Simulation summary

Q: What does r²SCAN give for RbAlSi (P6₃/mmc, No. 194)?
A: The lowest ω_opt(Γ) (< 0 if imaginary) is 52.36 cm⁻¹.

Task: estimate the r²SCAN result for GdMnGe (Pnma, No. 62).
Answer: reflectivity (450 nm) 45 %, reflectivity (550 nm) 48 %, reflectivity (633 nm) 48 % and reflectivity (650 nm) 47 %

Task: estimate the GGA-PBEsol result for Mn2CuIn (F-43m).
Answer: E_f 0.2 eV/atom

Task: estimate the PET-OMat-S (machine-learned potential) result for HfCrN (P4/nmm, No. 129).
Answer: E_f -1.1 eV/atom

Task: estimate the GGA-PBEsol result for Sc-site Ca in Y₄ScAs₅ (I4/m, No. 87) (1 out of 4).
Answer: energy of substitution 0.7 eV

Task: estimate the r²SCAN result for Ba12SrAg6 (Im-3).
Answer: E_f -0.2 eV/atom

Task: estimate the rev-vdW-DF2 result for NbMoSi₄ (C2/m, No. 12) (remark: doubtful: it includes the strain energy of another functional's geometry).
Answer: E_f -0.4 eV/atom

Q: What does r2SCAN+rVV10 give for Sr(001) on Mo₂C(111)?
A: The ideal work of separation (W_sep) is 1.87 J/m^2, the work of adhesion (capped at twice the metal surface energy) is 0.84 J/m^2, the Young–Dupré contact angle is 0 deg and the equilibrium interfacial distance d0 is 1.63 angstrom.